Calculated properties

| crystal | symmetry | functional | volume of the unit cell [Å³] | number of atoms in the cell | volume per atom [Å³] |
|---|---|---|---|---|---|
| HgP4 | P21/c | PET-OMAD-S (machine-learned potential) | 207.1 | 10 | 20.71 |